{"compound": "FrKAgAuTe2", "space_group": "P-3m1", "system": "2 + 2 superlattice", "method": "PBEsol", "elastic constant C44 [GPa]": 11.62, "isotropic Poisson ratio (VRH)": 0.271, "polycrystalline longitudinal sound velocity [km/s]": 2.737, "polycrystalline transverse sound velocity [km/s]": 1.535, "θD from the mean sound velocity [K]": 157.5}
{"compound": "Y2AlC", "space_group": "R-3m, #166", "method": "PET-OMat-S (machine-learned potential)", "elastic constant C44 [GPa]": 34.96, "isotropic Poisson ratio (VRH)": 0.235, "polycrystalline longitudinal sound velocity [km/s]": 5.231, "polycrystalline transverse sound velocity [km/s]": 3.080, "θD from the mean sound velocity [K]": 363.4}
{"compound": "CaCdGa3", "space_group": "I-4m2", "method": "PET-MAD-S 1.6 (machine-learned potential)", "elastic constant C44 [GPa]": 26.55, "isotropic Poisson ratio (VRH)": 0.279, "polycrystalline longitudinal sound velocity [km/s]": 4.024, "polycrystalline transverse sound velocity [km/s]": 2.228, "θD from the mean sound velocity [K]": 268.4}
{"compound": "MgVFe4", "space_group": "F-43m, #216", "method": "PBEsol", "remark": "doubtful", "elastic constant C44 [GPa]": 108.9, "largest local magnetic moment (spin contribution) [μB]": 1.731, "isotropic Poisson ratio (VRH)": 0.255, "polycrystalline longitudinal sound velocity [km/s]": 6.509, "polycrystalline transverse sound velocity [km/s]": 3.731, "θD from the mean sound velocity [K]": 537.1}
{"compound": "Li2MgCdBi2", "space_group": "P-4m2, #115", "method": "LDA", "elastic constant C44 [GPa]": 24.31, "isotropic Poisson ratio (VRH)": 0.275, "polycrystalline longitudinal sound velocity [km/s]": 3.280, "polycrystalline transverse sound velocity [km/s]": 1.829, "θD from the mean sound velocity [K]": 206.6}
{"compound": "LiLu2AuO2Te2", "space_group": "P-4m2", "method": "MACE-MPA-0 (machine-learned potential)", "elastic constant C44 [GPa]": 7.54, "isotropic Poisson ratio (VRH)": 0.355, "polycrystalline longitudinal sound velocity [km/s]": 3.081, "polycrystalline transverse sound velocity [km/s]": 1.462, "θD from the mean sound velocity [K]": 182.1}
{"compound": "In2AlP2As", "space_group": "P3m1, #156", "method": "PET-MAD-S 1.6 (machine-learned potential)", "elastic constant C44 [GPa]": 28.48, "isotropic Poisson ratio (VRH)": 0.288, "hardness (Vickers, empirical estimate) [GPa]": 4.903, "polycrystalline longitudinal sound velocity [km/s]": 4.980, "polycrystalline transverse sound velocity [km/s]": 2.718, "θD from the mean sound velocity [K]": 309.6}
{"compound": "HfTi2Cr2N5", "space_group": "R3m, #160", "method": "SevenNet-l3i5 (machine-learned potential)", "elastic constant C44 [GPa]": 34.39, "isotropic Poisson ratio (VRH)": 0.402, "polycrystalline longitudinal sound velocity [km/s]": 5.775, "polycrystalline transverse sound velocity [km/s]": 2.343, "θD from the mean sound velocity [K]": 370.9}
{"compound": "Ag2ZrCl6", "space_group": "R-3, #148", "method": "PET-MAD-S 1.6+D3(BJ) (machine-learned potential)", "elastic constant C44 [GPa]": 7.13, "isotropic Poisson ratio (VRH)": 0.348, "polycrystalline longitudinal sound velocity [km/s]": 2.805, "polycrystalline transverse sound velocity [km/s]": 1.353, "θD from the mean sound velocity [K]": 156.0}
{"compound": "sodium zinc antimonide (NaZnSb)", "space_group": "P6_3mc, #186", "method": "PBEsol", "elastic constant C44 [GPa]": 34.70, "isotropic Poisson ratio (VRH)": 0.223, "polycrystalline longitudinal sound velocity [km/s]": 4.030, "polycrystalline transverse sound velocity [km/s]": 2.408, "θD from the mean sound velocity [K]": 282.4}
{"compound": "Cd3Sn3S2Se4", "space_group": "P-3m1", "method": "PBEsol", "elastic constant C44 [GPa]": 35.65, "isotropic Poisson ratio (VRH)": 0.318, "polycrystalline longitudinal sound velocity [km/s]": 4.007, "polycrystalline transverse sound velocity [km/s]": 2.068, "θD from the mean sound velocity [K]": 241.4}
{"compound": "W5Mn3", "space_group": "I4/mmm, #139", "method": "HSE06", "remark": "doubtful", "elastic constant C44 [GPa]": 83.91, "isotropic Poisson ratio (VRH)": 0.332, "polycrystalline longitudinal sound velocity [km/s]": 4.409, "polycrystalline transverse sound velocity [km/s]": 2.210, "θD from the mean sound velocity [K]": 298.0}
{"compound": "ScHfN2", "space_group": "R-3m", "method": "PET-OMat-S (machine-learned potential)", "elastic constant C44 [GPa]": 163.9, "isotropic Poisson ratio (VRH)": 0.211, "polycrystalline longitudinal sound velocity [km/s]": 6.948, "polycrystalline transverse sound velocity [km/s]": 4.206, "θD from the mean sound velocity [K]": 611.7}
{"compound": "diindium pentatelluride (In2Te5)", "space_group": "I4/m, #87", "method": "MACE-MPA-0 (machine-learned potential)", "elastic constant C44 [GPa]": 10.98, "maximum zone-centre phonon frequency ω_max of the modelled cell [cm⁻¹]": 173.5, "isotropic Poisson ratio (VRH)": 0.158, "polycrystalline longitudinal sound velocity [km/s]": 2.235, "polycrystalline transverse sound velocity [km/s]": 1.425, "θD from the mean sound velocity [K]": 140.2}
{"compound": "Ti2CoAl8", "space_group": "P4/mmm, #123", "method": "EAM (force field)", "elastic constant C44 [GPa]": 26.30, "isotropic Poisson ratio (VRH)": 0.355, "polycrystalline longitudinal sound velocity [km/s]": 5.420, "polycrystalline transverse sound velocity [km/s]": 2.569, "θD from the mean sound velocity [K]": 333.8}
{"compound": "Be3Mg3SeTe5", "space_group": "P3m1, #156", "method": "MACE-MPA-0 (machine-learned potential)", "elastic constant C44 [GPa]": 12.03, "isotropic Poisson ratio (VRH)": 0.335, "polycrystalline longitudinal sound velocity [km/s]": 4.331, "polycrystalline transverse sound velocity [km/s]": 2.157, "θD from the mean sound velocity [K]": 239.4}